First-principles data

WC predicts that La2 N2 Zn1 [No. 139] has a unit cell volume (Z = 2) of 176.8 Å³. GGA-PBEsol predicts that Cu1 Ti1 [No. 187] has a unit cell volume of 27.65 Å³ and a number of formula units Z of 1. r²SCAN gives Co4 Ni1 Ta1 [No. 216] a unit cell volume (24 atoms) of 285.8 Å³ and a volume per atom of 11.91 Å³. GGA-PBEsol predicts that pyrochlore Lu₂Zr₂O₇ [No. 227] has a unit cell volume (88 atoms) of 1108 Å³. r2SCAN+U gives Cr3 F5 O2 [No. 15] a unit cell volume of 426.8 Å³ and a number of formula units Z of 4. r²SCAN gives KHfON [P4/nmm] a unit cell volume (Z = 2) of 137.2 Å³. HSE predicts that Mn1 Pd3 [No. 194] has a unit cell volume (Z = 2) of 121.6 Å³ and a volume per atom of 15.20 Å³. r²SCAN predicts that Ni2 Si1 [No. 139] has a unit cell volume of 72.90 Å³ and a number of atoms in the cell of 6. r2SCAN+rVV10 gives Ir1 Ni2 Pt2 [No. 12] a unit cell volume (Z = 2) of 132.4 Å³. r²SCAN gives SrLiCu2 [R-3m] a unit cell volume (hexagonal axes, Z = 3) of 254.6 Å³ and a volume per atom of 21.21 Å³. PET-OMat-S+D3(BJ) (machine-learned potential) predicts that S1 Se1 W1 [No. 187] has a unit cell volume of 112.5 Å³, a number of atoms in the cell of 6 and a volume per atom of 18.75 Å³. MACE-MPA-0 (machine-learned potential) gives Hg4 S4 Se1 Te3 Zn4 [No. 156] a unit cell volume of 441.5 Å³ and a number of formula units Z of 1. rVV10 predicts that Se2 Ta1 Te2 Zr1 [No. 12] has a unit cell volume (Z = 2) of 322.2 Å³. MACE-MPA-0 (machine-learned potential) gives Co1 Fe3 Ni1 [No. 160] a unit cell volume (hexagonal axes) of 175.9 Å³ and a number of formula units Z of 3. r2SCAN+rVV10 predicts that C₁₇H₃₈N₄O₃ [No. 1] has a unit cell volume of 483.0 Å³, a number of atoms in the cell of 62 and a volume per atom of 7.790 Å³. HSE gives Bi1 Ni4 Sb1 Sn2 [No. 139] a unit cell volume of 289.9 Å³, a number of formula units Z of 2 and a volume per atom of 18.12 Å³.